Computed values

PET-OMAD-S (machine-learned potential) gives orthorhombic Ge6Si5Ta (space group #25) a cell volume V of 262.6 Å³, a number of formula units Z of 1 and a volume per atom of 21.89 Å³.
r²SCAN predicts that hexagonal CuHfSn (space group #186) has a unit cell volume (Z = 2) of 110.1 Å³.
r²SCAN predicts that rhombohedral LaNO4Th2 (space group #160) has a volume of the unit cell (hexagonal axes) of 378.5 Å³ and a number of atoms in the cell of 24.
EAM (force field) predicts that 4H-Au has a volume of the unit cell of 67.90 Å³, a number of atoms in the cell of 4 and a volume per atom of 16.97 Å³.
r²SCAN predicts that hexagonal AgAuPd3Sr (space group #187) has a cell volume V (Z = 1) of 117.8 Å³.
r²SCAN gives BeZnSi2Sb4 (space group I-4) a cell volume of 415.8 Å³, a number of atoms in the cell of 16 and a volume per atom of 25.99 Å³.
HSE06 predicts that tetragonal F2Ra2Te (space group #139) has a volume of the conventional unit cell of 292.0 Å³, a number of formula units Z of 2 and a volume per atom of 29.20 Å³.
PET-OMat-S (machine-learned potential) predicts that rutile HfO2 (space group P42/mnm) has a volume of the conventional unit cell of 76.18 Å³ and a number of formula units Z of 2.
r²SCAN predicts that cubic InScSn (space group #216) has a unit cell volume of 326.0 Å³ and a number of atoms in the cell of 12.
GGA-PBEsol gives Heusler AlCu2Ti a volume of the conventional unit cell of 210.9 Å³ and a number of formula units Z of 4.
GGA-PBEsol predicts that trigonal AlCuRh (space group #156) has a unit-cell volume (Z = 1) of 39.70 Å³ and a volume per atom of 13.23 Å³.
r²SCAN gives hexagonal Ag35Th (space group #187) a cell volume (Z = 1) of 641.9 Å³.
r2SCAN+rVV10 predicts that cubic As4Ti3 (space group #220) has a unit-cell volume (28 atoms) of 467.9 Å³ and a volume per atom of 16.71 Å³.
r2SCAN+rVV10 predicts that hexagonal Se4TaW (space group #187) has a conventional cell volume of 129.0 Å³, a number of formula units Z of 1 and a volume per atom of 21.50 Å³.
rev-vdW-DF2 predicts that rhombohedral Ge6SiSn3 (space group #160) has a cell volume (hexagonal axes) of 819.9 Å³ and a number of formula units Z of 3.
r²SCAN gives monoclinic CaO4Y (space group #8) a volume of the unit cell of 161.6 Å³ and a number of atoms in the cell of 12.